According to PBEsol+DMFT, cubic LaRh4Hg intermetallic in F-43m, no. 216 has an electronic specific heat coefficient of 24.912 mJ/(mol K²). At the PBEsol+DMFT level, trigonal Ti2VSSe5 in P3m1, no. 156 (+3% [11-20]/[1-100] shear strain) shows an electronic specific heat coefficient of 26.262 mJ/(mol K²).